First-principles data

Q: What does r2SCAN+rVV10 with HSE06 band edges give for C incorporated on the As sublattice in InCdAsS (space group R3m, no. 160) (growth conditions most conducive to defect formation)?
A: The formation energy (charge 0, Fermi level at VBM) is 3.05 eV and the formation energy (charge -1, Fermi level at VBM) is 3.08 eV.

Q: What does RPBE give for Ni₄HfP₂ (space group P4₂/mnm, no. 136)?
A: The Ead of H using RPBE is -0.60 eV.